DFT results

Pb2FeBiO6 (Fm-3m)
functional: MACE-MPA-0 (machine-learned potential)
lowest optical phonon at the zone centre (negative if imaginary): -189.5 cm⁻¹

V₂ZrTiSi₂ (I4mm)
functional: PBEsol
lowest optical phonon at the zone centre (negative if imaginary): 160.3 cm⁻¹

MgB2C2 (Pnnm), at 15 GPa
functional: r2SCAN
lowest optical phonon at the zone centre (negative if imaginary): 177.6 cm⁻¹
mean lattice thermal conductivity at 300 K: 69.00 W/(m K)
mean lattice thermal conductivity at 300 K with a single isotope of each element: 79.39 W/(m K)

ZnAgCuSiSTe₃ (P1), -1.6% biaxial strain in the (001) plane
functional: HSE06
lowest optical phonon at the zone centre (negative if imaginary): 46.52 cm⁻¹